PBEsol run on dhcp Co finished: unit cell volume (4 atoms) = 41.40 Å³, volume per atom = 10.35 Å³